Q: What does r2SCAN+rVV10 give for RbPuVS4 (P21/m)?
A: The hole effective density of states (Nv) at 300 K is 5.5e+20 per cm³, the spacing between the uppermost valence band and the next one of like spin is 0.00 eV and the energy separation between the spin-up and spin-down valence-band maxima is 1.64 eV.

Task: estimate the r2SCAN+U result for the cesium strontium vanadium fluoride Cs2SrV3F12 (No. 12).
Answer: hole effective density of states (Nv) at 300 K 4.7e+20 per cm³ and spacing between the uppermost valence band and the next one of like spin 0.07 eV